Y$_{2}$MgF$_{8}$ in C2/m by SCAN+rVV10 -> unit cell volume (Z = 2) 278.7 Å³, volume per atom 12.67 Å³
Sc3AlO6 in Ia-3 by r²SCAN -> unit cell volume 885.6 Å³, number of atoms in the cell 80